Pt2TiSc in Cmcm; DFT-r2SCAN; magnetic moment: 0.00 μB/formula unit
yttrium scandate in Ibca; DFT-r2SCAN; total spin moment: 0.00 μB/formula unit
V4Sn2O9F2 in C2/m; DFT-r2SCAN (remark: another spin order may be lower); total spin moment per formula unit: 3.99 μB
Ba3GaI2 in C2/m; r2SCAN+rVV10; total spin moment: 0.00 μB/formula unit
U2CeO6 in I4/mmm; r2SCAN+U; net moment per formula unit: 4.00 μB
MnInO5B in P21/c; r2SCAN+U (remark: the magnetic order is undecided); total magnetization per formula unit: 3.00 Bohr magnetons
Ni4PtMn2Fe in P4mm; DFT-r2SCAN (remark: another spin order may be lower); net magnetic moment: 13.75 μB/formula unit
LaRh2Bi2 in P4/nmm; DFT-r2SCAN; total magnetic moment: 0.49 μB/formula unit
CuKO in I4/mmm; DFT-PBE; net magnetic moment: 0.00 μB per formula unit
Nb7Li24AsO32 in R3m; DFT-HSE06; net magnetic moment: 0.00 μB/formula unit
MnCuCsCl5 in C2/c; r2SCAN+U+rVV10; magnetic moment: 4.0 μB/formula unit
GaMn3Cr2 in P4/mmm; OFR2; magnetic moment: 0.00 μB/formula unit